Ti₂WPd (Immm) by optPBE-vdW → calculated band-gap energy 0.00 eV
VHgBr₄ (C2/m) by r²SCAN+D3(BJ) (remark: not the ground state) → calculated band-gap energy 0.46 eV
CaHg10TcTe4S8 (P1) by r²SCAN+rVV10 → calculated band-gap energy 0.00 eV
AgCrTeF₂ (P4/mmm), moments aligned in the same direction by DFT-HSE06 → calculated band-gap energy 0.00 eV
LaCrOS₂ (Pnma) by DFT-HSE06 → calculated band-gap energy 2.05 eV
Ta5W6Mo (Immm), (001) surface, 20.3 Å film by DFT-PBEsol → calculated band-gap energy 0.00 eV
CsHS₂O₇ (P1̄) by r²SCAN+rVV10 → calculated band-gap energy 6.31 eV
Ba₂TlSbO₆ (I4/m) by DFT-PBEsol → calculated band-gap energy 0.56 eV